DFT results

We ran r2SCAN+U on Mn7F18 (P-1) and found that its elastic constant C24 is -9.7 GPa, its elastic constant C25 is -1.9 GPa, its elastic constant C26 is -9.2 GPa, its elastic constant C34 is -6.5 GPa, its elastic constant C35 is -5.0 GPa and its elastic constant C36 is 0.9 GPa.

When Yb-124 (Ba2YbCu4O8) is calculated with r2SCAN, the formation energy per atom is -1.83 eV/atom.

When V3CAs (Cmcm) (partner: GaN(10-10)) is calculated with r2SCAN+rVV10 with HSE06's edges, the r2SCAN+rVV10 n-type SBH with GaN(10−10) using band edges from HSE06 is 1.26 eV and the hole Schottky barrier in contact with GaN(10−10) from r2SCAN+rVV10 using HSE06 band edges is 1.99 eV.

When the tetragonal In(001)/hexagonal Os(0001) interface, fit 2 is calculated with r2SCAN+rVV10, the work of separation is 2.92 J/m^2, the closest atomic contact across the interface is 2.74 Å and the ΔΦ (In relative to Os) is -1.41 eV.

We ran r2SCAN on Ga7Al (Fm-3m) and found that its interband ε_2 at 0.5 eV is 158, its interband ε_2 at 0.75 eV is 108, its interband ε_2 at 1 eV is 73, its interband ε_2 at 1.25 eV is 66, its interband ε_2 at 1.5 eV is 31 and its interband ε_2 at 2 eV is 13.

We ran r2SCAN+U+rVV10 on CrO(PO4) (P4/n) and found that its sliding barrier ΔE_slide is 19.35 meV/Å² and its barrier height for layer gliding (at the higher-barrier gap where there are two) is 19.35 meV/Å².

When Ca2Sn3O8 (P6_3mc) is calculated with r2SCAN (remark: signs depend on the cell's orientation), the clamped-ion electro-optic coefficient r33 is 0.92 pm/V, the clamped-ion electro-optic coefficient r13 is -0.05 pm/V and the clamped-ion electro-optic coefficient r51 is -0.06 pm/V.

We ran HSE06 on C vacancy in C (Fd-3m) and found that its E_ZPL (electron capture, initial charge 0) is 3.25 eV and its average phonon energy for electron capture in charge state 0 is 120 meV.

When the Hg2ZnO3(100) surface (Cmc2_1) (5.3 Å thick film) is calculated with r2SCAN+D3(BJ), the specific surface energy is 0.72 J/m^2.

We ran r2SCAN on Cu2MgV2O8 (P2_1/c) and found that its formation energy per atom is -2.09 eV/atom.

We ran HSE06+SOC on holes in YScIn2O6 (R3) and found that its Seebeck coefficient at 600 K and a carrier concentration of 1e+18 cm⁻³ is 866 μV/K, its Seebeck coefficient at 600 K and a carrier concentration of 1e+19 cm⁻³ is 668 μV/K, its Seebeck coefficient at 600 K and a carrier concentration of 1e+20 cm⁻³ is 469 μV/K and its Seebeck coefficient at 600 K and a carrier concentration of 1e+21 cm⁻³ is 271 μV/K.

We ran Boltzmann equation in the hybrid HSE06 on IrSb2 (P2_1/c) (temperature: 600) and found that its average κ_L at 600 K (HSE06, BTE) is 10.50 W m-1 K-1, its lattice thermal conductivity along the least conductive direction at 600 K (BTE, HSE06) is 9.16 W m-1 K-1, its HSE06 Boltzmann-transport lattice thermal conductivity anisotropy (highest/lowest direction) at 600 K is 1.24, its HSE06-BTE average phonon linewidth normalized by frequency at 600 K is 0.50 % and its wave-like tunneling fraction of κ_L at 600 K from the Boltzmann transport equation with HSE06 is 1.07 %.

When TiV4W (F-43m) (+2% biaxial strain in the (001) plane, other dimensions held) is calculated with SevenNet-l3i5 (machine-learned potential), the lowest optical phonon frequency at Γ (imaginary shown as negative) is 84.83 cm-1.

We ran r2SCAN on WPt2 (Cmcm) and found that its average partial charge on tungsten by Bader partitioning is 1.20 e and its average partial charge on platinum by Bader partitioning is -0.60 e.

When BeGeAsP (Cc) is calculated with r2SCAN+rVV10, the bulk modulus K is 86 GPa.

We ran DD-RSH-CAM on a potassium-for-barium substitution in BaSc2Si3O10 (P2_1/m) (remark: further charges may be stable) and found that its charge-state transition level (0/1−) referenced to the VBM is 2.21 eV and its charge-state transition level (0/1−) under the CBM is 6.57 eV.

We ran PBEsol on Mg3Au2Ag (P4/mmm) (cell parameters taken from Mg3Ir2Ag) and found that its ρ × λ parallel to the c axis is 10.23 10⁻¹⁶ Ω m².

We ran r2SCAN on Rh3Zn (C2/m) and found that its average partial charge on rhodium by Bader partitioning is -0.16 e and its average partial charge on zinc by Bader partitioning is 0.48 e.

When a configurationally random alloy of CuInxB1−xSe2 (x = 0.25) (I-42d) is calculated with r2SCAN, the mean separation between nearest-neighbor indium and selenium atoms is 2.55 Å and the mean separation between nearest-neighbor boron and selenium atoms is 2.11 Å.

We ran HSE06 on Ta2NbO7F (Cm) and found that its calculated band gap is 3.18 eV.

We ran r2SCAN on Ba2Y3Si2O8F5 (Pba2) and found that its n_a is 1.694, its n (E ∥ b) is 1.720 and its n (E ∥ c) is 1.682.

When Sc3Te2S2 (C2/m) is calculated with r2SCAN, the Sc rms displacement from equilibrium along a, ⟨u_a²⟩^(1/2), at 298 K is 0.094 Å, the u_rms(Sc) along b at 298 K is 0.094 Å, the r.m.s. amplitude of thermal vibration of Sc along the c-axis at T = 298 K is 0.093 Å, the Te rms displacement from equilibrium along a, ⟨u_a²⟩^(1/2), at 298 K is 0.090 Å, the u_rms(Te) along b at 298 K is 0.096 Å and the r.m.s. amplitude of thermal vibration of Te along the c-axis at T = 298 K is 0.082 Å.

We ran optPBE-vdW on the Pt4AgCu5(101) surface (P4/mmm) (10.8 Å thick film) and found that its work function φ is 5.13 eV.

When In3AsSe3 (Pmn2_1) is calculated with HSE06+SOC, the undoped thermopower at 600 K with ∇T along a is -389 μV/K, the undoped thermopower at 900 K with ∇T along a is -258 μV/K, the intrinsic b-axis thermopower at 600 K is -888 μV/K, the intrinsic b-axis thermopower at 900 K is -607 μV/K, the thermopower S (undoped, c direction, 600 K) is -756 μV/K and the thermopower S (undoped, c direction, 900 K) is -528 μV/K.

When a missing zirconium atom in orthorhombic lead zirconate (at the defect's most favorable μ limit) is calculated with r2SCAN with HSE06 band edges (remark: further charges may be stable; The perfect crystal gains by a distortion that a defect or a carrier set off in another calculation, so it is probably unstable at 0 K, and these numbers are for the undistorted form), the midgap formation energy is 0.30 eV.

We ran r2SCAN on CrAu4 (I4/m) and found that its net magnetic moment μ is 0.00 μB per atom.

When BaTm2CuO5 (Pnma) is calculated with r2SCAN, the electron density-of-states effective mass is 12 m_e, the effective conduction band density of states (300 K) is 1e+21 per cm³, the energy offset of the next same-spin conduction band is 0.00 eV, the hole effective mass m_h* is 15 m_e, the DOS effective mass m*_DOS (holes) is 13 m_e and the effective density of states for holes at room temperature is 1.2e+21 per cm³.

When Ti6Co7Ga16 (I4/mmm) is calculated with r2SCAN, the elastic constant C11 is 241 GPa, the elastic constant C33 is 219 GPa, the elastic constant C44 is 99.2 GPa and the elastic constant C66 is 30.0 GPa.

When Ba10MnRu4O20 (I4/mmm) is calculated with r2SCAN+U, the μ_Mn is 3.12 Bohr magnetons.

When CsRb2AsS4 (I-42m) is calculated with r2SCAN+rVV10, the formation energy relative to the convex hull is 97 meV atom⁻¹, the E_coh per atom is 3.21 eV/atom and the crystallographic density D_x is 2.98 g cm⁻³.

When BaSrAu2Si4P6 (Pm) is calculated with MS0, the formation energy per atom is -0.49 eV/atom.

We ran r2SCAN on the melilite-type Sr2MgGe2O7(101) surface (top layer O (out of GeO), then Sr, O, O, Ge (out of GeO) and O, from the bulk band edges) and found that its surface electron affinity is 2.14 eV.